DFT results

PET-MAD, on a structure that it relaxed and DFT didn't run on GaIn2Ni2(0001) [P-3m1] finished: H adsorption energy from a machine-learned potential (structure relaxed with the same potential) = -0.28 eV, CO adsorption energy from relaxation with a machine-learned potential = -1.12 eV, adsorption energy difference E_ads(H) − E_ads(CO) from MLIP relaxations = 0.84 eV
PET-MAD, on a structure that it relaxed and DFT didn't run on Pa2NiAsP [P63/mmc], (11-20) surface finished: H adsorption energy from a machine-learned potential (structure relaxed with the same potential) = -1.09 eV, O adsorption energy from a machine-learned potential (structure relaxed with the same potential) = -3.67 eV, CO adsorption energy from relaxation with a machine-learned potential = -3.09 eV